Q: What does PBEsol+DMFT give for CaNiPN in P4/nmm?
A: The largest lasting moment of a d shell in the paramagnet is 0.002 μB, the largest instantaneous moment of a d shell is 0.824 μB and the mass enhancement of the quasiparticles is 1.046.

Task: estimate the PBEsol+DMFT result for Fe2Te in Cmcm.
Answer: largest lasting moment of a d shell in the paramagnet 0.486 μB, largest instantaneous moment of a d shell 1.917 μB and mass enhancement of the quasiparticles 1.688

Q: What does PBEsol+DMFT give for Sc4TiN4 in I4/m?
A: The largest lasting moment of a d shell in the paramagnet is 0.163 μB, the largest instantaneous moment of a d shell is 1.442 μB and the mass enhancement of the quasiparticles is 1.103.

Q: What does PBEsol+DMFT give for Mn4CdGaC2 in P-6m2?
A: The largest lasting moment of a d shell in the paramagnet is 1.997 μB and the largest instantaneous moment of a d shell is 2.648 μB.

Task: estimate the PBEsol+DMFT result for NiRhPdGa in F-43m (-1% biaxial strain in the (001) plane).
Answer: largest lasting moment of a d shell in the paramagnet 0.713 μB and largest instantaneous moment of a d shell 1.164 μB

Q: What does PBEsol+DMFT give for BaPd4O8 in R-3m?
A: The largest lasting moment of a d shell in the paramagnet is 1.427 μB and the largest instantaneous moment of a d shell is 1.575 μB.

Task: estimate the PBEsol+DMFT result for YRu4Si6 in I-42m (-4.5% uniaxial strain along [110], other dimensions held).
Answer: largest lasting moment of a d shell in the paramagnet 0.071 μB, largest instantaneous moment of a d shell 1.407 μB and mass enhancement of the quasiparticles 1.058

Task: estimate the PBEsol+DMFT result for Hf2FeIr2CoGa2 in P-4m2.
Answer: largest lasting moment of a d shell in the paramagnet 0.625 μB and largest instantaneous moment of a d shell 1.704 μB